Simulation summary

Within DFT (r2SCAN), LiMg2Pt5 in I4/mmm is found to have a field gradient Vzz (Li) of -0.13 ×10²¹ V/m², a field gradient's asymmetry (Li) of 0.00, a quadrupole coupling size (Li) of 0.125 MHz, a highest NQR line (Li) of 0.063 MHz, a field gradient Vzz (Mg) of 1.21 ×10²¹ V/m² and a field gradient's asymmetry (Mg) of 0.20.
Pt3 Si1 Y1 in No. 107 was studied in DFT (r2SCAN), where its absorption of a small sphere in water (400 to 700 nm) equals 16 μm²/μm³ and its absorption of a small sphere in water (700 to 1350 nm) equals 5.2 μm²/μm³.